Simulation summary

In2Ga2PAs3 (F-43m) by BEEF-vdW -> unit cell volume (64 atoms) 1685 Å³
Y2Bi2AsCl (P3m1) by PBE+D3(BJ) -> unit cell volume 346.3 Å³, number of atoms in the cell 12
Sb4Te3 (C2/m) by rev-vdW-DF2 -> unit cell volume (14 atoms) 450.8 Å³
matlockite-type SrClF by r2SCAN -> unit cell volume 118.7 Å³, number of atoms in the cell 6, volume per atom 19.78 Å³